DFT results

1. FePd2Pt in No. 123: r2SCAN+rVV10 cell volume V 57.22 Å³, number of formula units Z 1
2. CaNi4O8 in R-3m: r2SCAN+U cell volume V (hexagonal axes) 464.9 Å³, number of atoms in the cell 39
3. CdHg3Se2S2 in No. 35: DFT (PBEsol) cell volume V (16 atoms) 432.6 Å³
4. EuPt2Sb2 in No. 129: r2SCAN meta-GGA cell volume V (10 atoms) 229.7 Å³
5. Na2LiAu2Sn2 in No. 115: r2SCAN meta-GGA cell volume V 148.6 Å³, number of atoms in the cell 7
6. Ag4Ge2S4TeSe in No. 8: DFT (PBEsol) cell volume V 564.3 Å³, number of formula units Z 2
7. Zr3GeO8 in No. 121: DFT-LDA cell volume V 253.7 Å³, number of formula units Z 2
8. K2U(BO3)2 in R-3m: r2SCAN+U cell volume V (hexagonal axes) 469.9 Å³, number of formula units Z 3